Computed values

| crystal | symmetry | theory | result |
|---|---|---|---|
| ordered ZnSe$_{0.8}$Te$_{0.2}$ | I$\bar{4}$m2 | Stillinger-Weber (force field) | cell volume V 479.7 Å³; number of atoms in the cell 20; volume per atom 23.99 Å³ |
| 3R-molybdenum(IV) sulfide | R3m | HSE06+D3 | cell volume V (hexagonal axes, Z = 3) 149.2 Å³ |
| Cs$_2$KHfOF$_5$ | I4mm | HSE06 | cell volume V (20 atoms) 406.3 Å³ |
| cubic potassium calcium trichloride | - | r²SCAN+rVV10 | cell volume V 150.1 Å³; number of formula units Z 1 |
| CoNi$_3$Si$_8$ | Pm$\bar{3}$m | r²SCAN | cell volume V 153.1 Å³; number of atoms in the cell 12 |
| Nb$_2$Be$_{17}$ | I4/mcm | r²SCAN | cell volume V (Z = 4) 731.1 Å³ |
| GeSb$_2$Se$_4$ | I$\bar{4}$m2 | r²SCAN | cell volume V (Z = 2) 365.6 Å³; volume per atom 26.11 Å³ |
| Li$_4$VO$_4$F | Cc | PBE | cell volume V (40 atoms) 431.2 Å³; volume per atom 10.78 Å³ |
| Sc$_2$Ge$_2$O$_5$ | P$\bar{3}$m1 | r²SCAN+rVV10 | cell volume V (9 atoms) 115.5 Å³ |
| SnGeIn$_2$O$_5$ | P3m1 | rev-vdW-DF2 | cell volume V (Z = 1) 128.1 Å³; volume per atom 14.24 Å³ |
| Al$_2$PAs | Cm | PET-OMAD-S (machine-learned potential) | cell volume V 518.9 Å³; number of formula units Z 6 |
| ordered Sn$_{0.5}$Si$_{0.5}$O$_2$ | I$\bar{4}$ | r²SCAN | cell volume V 213.7 Å³; number of atoms in the cell 12 |
| Zr$_4$FeNi | I422 | HSE06 | cell volume V (12 atoms) 222.9 Å³; volume per atom 18.57 Å³ |
| Sr$_3$Nb$_2$HfO$_9$ | P$\bar{3}$m1 | WC | cell volume V (15 atoms) 199.4 Å³ |
| dizinc stannate | Cmmm | PBEsol | cell volume V 164.6 Å³; number of atoms in the cell 14; volume per atom 11.75 Å³ |
| Pb$_3$GeO$_5$ | I4/mcm | PBEsol | cell volume V (Z = 4) 543.1 Å³; volume per atom 15.08 Å³ |